Simulation summary

When Zr2Nb3Fe (R-3m) is calculated with HSE06, the bulk modulus K is 161 GPa.
We ran r2SCAN on MoSBr (F-43m) and found that its bulk modulus K is 58 GPa.